1. tetragonal AgGaSe₂ (101) deposited on tetragonal HgI₂ (001): r2SCAN+rVV10 with HSE06 band edges ΔE_v (AgGaSe₂ relative to HgI₂) 0.66 eV, ΔE_c (AgGaSe₂ relative to HgI₂) 0.28 eV
2. Ba₅Bi₃O [Fmmm]: HSE average volume per atom 39.2 Å^3/atom
3. Al₂Co₂Cu(110) surface [I4/mmm], 6.0 Å film: vdW-DF2 density of electronic states g(E) within roughly 0.2 eV on either side of the Fermi level 0.809 states/eV per atom, spin polarization P close to the Fermi level -45.22 %, largest local spin magnetic moment μ_spin 1.261 Bohr magnetons
4. Ga₄ScZr(010) surface [Imm2], 13.1 Å film: rev-vdW-DF2 density of electronic states g(E) within roughly 0.2 eV on either side of the Fermi level 0.569 states/eV per atom
5. ZnHf2O5 [Cmc21]: r²SCAN crystallographic density D_x 9.04 g cm⁻³, energy relative to the most stable decomposition products 38 meV per atom, crystal binding energy relative to isolated atoms 6.77 eV atom⁻¹
6. La₄O₉Sc₂ [Cm]: HSE (remark: doubtful: the cell and its end members may not have kept one structure) excess enthalpy over a mechanical mixture of C2/m Sc₂O₃ and C2/m La₂O₃ 51.63 meV per atom
7. I4/mmm Rb2HgO2(101) on Immm CsS(101): r2SCAN+rVV10 ideal work of separation 0.373 J m-2, shortest interatomic distance across the interface 2.88 Å, dipole potential step across the interface -0.192 eV
8. N₃VZn₂ [Cmc2₁], N-on-Zn antisite, in equilibrium with the phases into which the crystal would decompose: r2SCAN with HSE06 band edges formation energy (charge +3, Fermi level at VBM) 2.47 eV, formation energy (charge +2, Fermi level at VBM) 3.25 eV, formation energy (charge +1, Fermi level at VBM) 4.14 eV, formation energy (charge 0, Fermi level at VBM) 5.64 eV
9. CuGaP₄Si₂ [I4̄2m]: HSE theoretical E_g (direct) 1.26 eV, theoretical band gap with SOC 1.21 eV
10. non-crystalline La₂O₃-Al₂O₃-ZrO₂-Ta₂O₅ (molar ratio 54.5:19.1:18.2:8.2): r2SCAN+rVV10 (remark: a learned potential made the glass) dens. 5.948 g cm⁻³, Young's modulus E 97.693 GPa, average cation CN 6.198, average bond length 2.306 Å, ΔE_f -3.593 eV atom⁻¹
11. HfNi₂Si₂/SiGe (001): r²SCAN specific interface energy γ_i 1.24 J m-2
12. Ba3SnS4 [Pmm2]: GGA-PBEsol formation enthalpy -1.71 eV atom⁻¹
13. GaNiTe₂ [I4̄2d]: HSE theoretical band gap 0.06 eV
14. Al₂Ca₂Hf₂O₉ [Pbcn], H interstitial, in the growth that favours it most: r2SCAN with HSE06 band edges (remark: further charges may be stable) formation energy with the Fermi level at midgap 1.18 eV
15. amorphous Si45Al42Hf13 oxide: r2SCAN+rVV10 (remark: a learned potential made the glass) mass density ρ_m 3.55 g cm⁻³
16. Ba₂In₆Sn [P3̄m1]: r²SCAN In–In nearest-neighbor distance 3.02 Å, shortest In–Sn bond length 3.10 Å, shortest Ba–In bond length 3.67 Å
17. Al₂NP [P3m1], +1.6% biaxial strain in the (11-20) plane: HSEsol theoretical band gap 0.00 eV
18. Mn₃O₈Ti [P6₃mc]: r2SCAN+U local magnetic moment on Mn 2.65 Bohr magnetons, local magnetic moment on Ti 0.05 Bohr magnetons
19. TlPd5As [P4/mmm]: HSE theoretical band gap 0.00 eV
20. NbPt₃Ta₂ [Pmma]: r²SCAN worst-axis ρ_0λ 23.7 ×10⁻¹⁶ Ω m²
21. COZr₂(010) surface [C2/c], top layer O (out of COZr2), then Zr2C (out of COZr2) and COZr2: r²SCAN work function 4.28 eV
22. K2BaS2 [I4/mmm]: WC (remark: doubtful: the cell is unstable against strain in DFT) elastic modulus C11 58.75 GPa, elastic modulus C12 12.30 GPa, elastic modulus C13 11.77 GPa, elastic modulus C33 81.99 GPa, elastic modulus C44 -13.14 GPa
23. FeGaMgO₄ [P4₁22], temperature: 300, mass of: Mg, mass: 300.0: Boltzmann equation in r2SCAN+U, with Mg's mass set to 300 (remark: without scattering by spins) b-axis κ_L at room temperature (r2SCAN+U, phonon BTE, one element's mass altered) 13.97 W/(m·K), κ_ph ∥ c (300 K, phonon BTE, r2SCAN+U, mass of one atomic species changed) 15.56 W/(m·K)
24. barium pentatitanate (BaTi₅O₁₁) [P2₁/c]: r2SCAN+D4 unit cell dimension a 7.527 Å, unit-cell edge length b 14.054 Å, c-axis lattice parameter 9.913 Å, angle β between lattice vectors a and c 130.26 deg